Computed values

With r2SCAN meta-GGA, we obtain for AgHg2InS4 (010) (space group Cm, #8) (6.2 Å slab) a specific surface energy of 0.25 J/m2.
With DFT (PBEsol), we obtain for V2Pd5 (001) (space group C2/c, #15) (7.0 Å slab) a specific surface energy of 2.14 J/m2.